We ran r2SCAN+rVV10 on F-43m TiNiSn(110) on P-43m Cu3NbSe4(110) and found that its work of separation is 1.71 J/m², its shortest distance across is 2.35 Å and its interface dipole is -1.04 eV.